Calculated properties

Within LAK, BaAuSF (No. 129) is found to have a unit cell volume (8 atoms) of 175.2 Å³. Within r2SCAN+rVV10, Tc4O11F6 (No. 2) is found to have a unit cell volume of 561.1 Å³ and a number of formula units Z of 2. CrFeP (No. 62) was studied in r²SCAN, where its unit cell volume (Z = 4) equals 137.4 Å³. Sr2Ir3AuGe4 (No. 115) was studied in r²SCAN, where its unit cell volume (10 atoms) equals 194.2 Å³. strontium magnesium fluoride (No. 88) was studied in r²SCAN, where its unit cell volume (24 atoms) equals 339.1 Å³. Co3NiSn2 (No. 123) was studied in r²SCAN, where its unit cell volume (Z = 1) equals 82.68 Å³ and its volume per atom equals 13.78 Å³. LiTaPtZn (No. 216) was studied in HSE12s, where its unit cell volume (Z = 4) equals 229.2 Å³. RbSr2O6I (R-3) was studied in r2SCAN+D4, where its unit cell volume (hexagonal axes) equals 490.4 Å³ and its number of formula units Z equals 3. WMo2S4Se2 (P3m1) was studied in r2SCAN+D3(BJ), where its unit cell volume equals 173.5 Å³, its number of formula units Z equals 1 and its volume per atom equals 19.27 Å³. sulvanite-type copper tantalum selenide was studied in HSE, where its unit cell volume equals 190.0 Å³ and its number of atoms in the cell equals 8. Sr3Tl6As4P2 (No. 2) was studied in r²SCAN, where its unit cell volume (15 atoms) equals 442.1 Å³. AlGaSb2 (No. 115) was studied in PBE+D4, where its unit cell volume equals 116.4 Å³ and its number of formula units Z equals 1. Within GGA-PBE, ScNb (P-6m2) is found to have a unit cell volume of 41.15 Å³ and a number of formula units Z of 1. Tl2CuAsO4 (No. 4) was studied in r²SCAN, where its unit cell volume equals 282.9 Å³, its number of formula units Z equals 2 and its volume per atom equals 17.68 Å³. Within GGA-PBEsol, RhCo4Ni (P3m1) is found to have a unit cell volume (Z = 1) of 66.54 Å³. Within SevenNet-l3i5 (machine-learned potential), LaLuCN2O2 (P3m1) is found to have a unit cell volume of 104.7 Å³ and a number of formula units Z of 1.